Calculated properties

Ca2Pt6P (calcium platinum phosphide) (C2/m, #12) by r2SCAN => density of states at the Fermi level with spin-orbit coupling 0.42 per eV per atom, spin-orbit-corrected cohesive energy E_coh 5.07 eV/atom
Ag2CdS4Si (I-42m, #121) by r2SCAN shifted to the HSE06 gap => n(0) 2.37, ε∞ 5.61, n at 589 nm 2.52, birefringence in the long-wavelength limit 0.041, birefringence Δn at 589 nm 0.021, E_onset (direct absorption, α = 1/μm) 2.31 eV
Sr3Ga4O9 (strontium gallium oxide) (P-1, #2), conduction electrons by HSE06 + spin-orbit coupling => 600 K Seebeck coefficient when doped to 1e+18 carriers per cubic centimeter -461 μV K⁻¹, 600 K Seebeck coefficient when doped to 1e+19 carriers per cubic centimeter -266 μV K⁻¹, 600 K Seebeck coefficient when doped to 1e+20 carriers per cubic centimeter -102 μV K⁻¹
YC (yttrium carbide) (Cc, #9) by r2SCAN+rVV10 => density ρ 4.90 g/cm3, energy relative to competing phases 27 meV/atom, cohesive energy 6.48 eV/atom, electronic density of states at the Fermi level N(EF) 0.30 per eV per atom
Al2CS (I-42d) by r2SCAN => frequency of the most intense Raman mode 391 cm⁻¹, area % of the strongest Raman peak 43, Raman efficiency of the strongest peak 88 ×10⁻⁹ per cm per sr, Raman scattering efficiency integrated over the whole spectrum 200 ×10⁻⁹ per cm per sr, average electronic dielectric constant 6.02
Sc5HfP6 (scandium hafnium phosphide) (C2/m, #12) by r2SCAN => electronic DOS at the Fermi energy 0.17 per eV per atom
HfZrB (hafnium zirconium boride) (C2/m, #12) by r2SCAN => density ρ 9.329 g/cm3, average nearest-neighbour interatomic distance 2.472 Å
BaB4O7 (Pmn21), at 600 K by r2SCAN => a-axis lattice thermal conductivity of a single 100 nm grain 4.6 W/m-K, κL ∥ b (within one 100 nm grain) 5.3 W/m-K, c-axis lattice thermal conductivity of a single 100 nm grain 5.2 W/m-K
Zn2Mn3O8 (zinc manganese oxide) (C2/m, #12), 300 K by r2SCAN+U => 50% thermal conductivity accumulation frequency at 100 nm grain size 91 cm⁻¹, 90% thermal conductivity accumulation frequency at 100 nm grain size 304 cm⁻¹
BiMgO3 (bismuth magnesium oxide) (P21/c, #14) by r2SCAN => ΔHf -1.74 eV/atom
LiLaCl4 (lithium lanthanum chloride) (I41/a, #88) by r2SCAN+rVV10 => ΔHf -2.60 eV/atom
V5WAl2 intermetallic (Pbam, #55) by r2SCAN => V 3d contribution to N(EF) in states per eV per V atom 0.98, W 5d contribution to N(EF) in states per eV per W atom 0.29, Al 3p contribution to N(EF) in states per eV per Al atom 0.10